Within r2SCAN, Sc$_{2}$TiAl (P4/mmm) is found to have a net magnetic moment of 0.63 μB/atom.